crystal & symmetry & theory & spread of the superconducting gap over the Fermi surface in r2SCAN [%] & coherence length without defects [nm] & London penetration depth without defects in r2SCAN [nm] & product of λ and the phonons' mean square energy in r2SCAN [meV²] & logarithmic mean energy of the phonons that couple in r2SCAN [meV] \\
\hline
TaH2 & Fm-3m, no. 225 & DFT (r2SCAN) & 31 & 60 & 42 & 1489 & 14.2 \\